First-principles data

Formula  Symmetry  Functional  Result
Sn₃ZrSe₈  P3̄m1  r²SCAN+D3(BJ)  unit cell volume (12 atoms) 314.5 Å³
ZnPdTb  P6̄2m  PBE  unit cell volume 180.0 Å³; number of atoms in the cell 9; volume per atom 20.00 Å³
Ni₆Gd₃Si₂  Im3̄m  r2SCAN  unit cell volume 673.2 Å³; number of atoms in the cell 44
Al₃TiHf₄  Fmmm  PBEsol  unit cell volume 591.7 Å³; number of atoms in the cell 32
TiNb2Mo3Co7  R3m  PBEsol  unit cell volume (hexagonal axes) 490.2 Å³; number of atoms in the cell 39
CrTlOF₂  P4/mmm  r2SCAN  unit cell volume (Z = 1) 64.70 Å³
L12 Ni3Mn  Pm-3m  PBE  unit cell volume (Z = 1) 45.34 Å³; volume per atom 11.33 Å³
Rb2AgRhCl6  Fm-3m  r²SCAN+rVV10  unit cell volume (Z = 4) 990.0 Å³